Simulation summary

We ran r2SCAN with HSE06 band edges on antisite O on the F sublattice (O(F)) in monoclinic MoTmO4F (C2/m) (in the growth that favours it most) and found that its E_form at the VBM (q = 0) is 1.95 eV and its E_form at the VBM (q = -1) is 4.88 eV.